Computed values

| Compound | Symmetry | Method | Result |
|---|---|---|---|
| MgNi2As2 (magnesium nickel arsenide) | #69 | HSE12 | cell volume 302.9 Å³; number of formula units Z 4 |
| As2SSe2 | #166 | vdW-DF-cx | volume of the unit cell (hexagonal axes, 15 atoms) 330.7 Å³ |
| ordered SrRu2SiAs0.5P0.5 | #38 | HSE06 | volume of the unit cell 363.1 Å³; number of atoms in the cell 20 |
| Cd2Si2As3I3 | #8 | rev-vdW-DF2 | volume of the unit cell (Z = 2) 537.0 Å³; volume per atom 26.85 Å³ |
| TiSe | P63/mmc | PBEsol | unit cell volume 65.92 Å³; number of atoms in the cell 4 |
| CdIn4I6 (cadmium indium iodide) | #128 | r2SCAN+rVV10 | volume of the unit cell (22 atoms) 781.7 Å³; volume per atom 35.53 Å³ |
| intermetallic ReOs3 | #221 | r2SCAN | unit cell volume 56.84 Å³; number of atoms in the cell 4 |
| Cd5Hg3S7Se | #160 | PBE | volume of the conventional unit cell (hexagonal axes) 1291 Å³; number of formula units Z 3 |
| intermetallic BaMgZn2Al2 | #164 | r2SCAN | cell volume 137.2 Å³; number of formula units Z 1; volume per atom 22.86 Å³ |
| ZnBeGeSiN4 | #26 | HSE06 | cell volume V (16 atoms) 155.4 Å³ |
| intermetallic Mg3Ca | #139 | optPBE-vdW | unit-cell volume 433.3 Å³; number of formula units Z 4 |
| ZrWSi2 (zirconium tungsten silicide) | #47 | PBEsol | unit cell volume 62.96 Å³; number of atoms in the cell 4; volume per atom 15.74 Å³ |
| Mo12Ge3Si | #47 | r2SCAN | conventional cell volume 238.4 Å³; number of formula units Z 1; volume per atom 14.90 Å³ |
| Ga3AlN3As | #8 | r2SCAN | unit cell volume (16 atoms) 215.7 Å³ |
| Ca6BiS2ClF10 | #107 | r2SCAN+rVV10 | cell volume V (40 atoms) 637.2 Å³ |
| TaTeS | P2/m | r2SCAN | unit cell volume 147.1 Å³; number of formula units Z 2 |